DFT results

| Formula | Symmetry | Theory | Frequency of the highest polar LO mode [1/cm] |
|---|---|---|---|
| Ta2Co2AlSb | I-42d | r²SCAN | 359 |
| hexagonal Y₃CuSnS₇ | P6₃, hexagonal | r²SCAN | 397 |
| FeW3(PO4)6 | P1 | r2SCAN+U and HSE06 | 1291 |
| cubic CuCo₄AlSe₈ | F-43m, cubic | r²SCAN | 358 |
| triclinic Pd(O₂)F₂ | P-1, triclinic | r2SCAN and r2SCAN+rVV10 | 1171 |
| calcite-type CdCO₃ | - | r²SCAN | 1546 |
| MgCd4O5 | I-4 | r²SCAN | 554 |
| monoclinic BaAg₂SnSe₂S₂ | C2, monoclinic | r2SCAN and r2SCAN+rVV10 | 365 |